| crystal | space group | system | theory | result |
|---|---|---|---|---|
| Ba3SnS5 | P4/ncc | - | r2SCAN+rVV10 | density 4.48 g/cm³; energy above competing phases 19 meV/atom; cohesive energy 4.69 eV/atom |
| cubic LaRh₂ (110)/α-SrTa₂O₆ (100) interface | - | - | r2SCAN+rVV10 | shortest distance across 2.19 Å; interface dipole 0.240 eV |
| stannite-type Cu₂CoSiS₄ | - | - | DFT-r2SCAN | vibrational free energy (50 K) 45 meV/atom; vibrational free energy (100 K) 42 meV/atom; vibrational free energy (200 K) 28 meV/atom; vibrational free energy (298 K) 4 meV/atom; vibrational free energy (600 K) -109 meV/atom; vibrational free energy (1000 K) -316 meV/atom |
| α-Sr₂VO₄ | #139 | +3% equibiaxial strain in (001) | r2SCAN+SOC | density of states within about 0.2 eV of the Fermi level 0.467 states/eV per atom; largest spin moment on one atom 0.990 μB; largest orbital moment on one atom, in size 0.040 μB |